{"formula": "Si6 Ta1 W1 Zr1", "sg": "Fmm2, no. 42", "xc": "DFT (r2SCAN)", "volume of the unit cell [Å³]": 531.2, "number of atoms in the cell": 36}
{"formula": "Ag1 Al2 Pd1", "sg": "Fm-3m, no. 225", "xc": "SevenNet-l3i5 (machine-learned potential)", "unit-cell volume (16 atoms) [Å³]": 245.0, "volume per atom [Å³]": 15.31}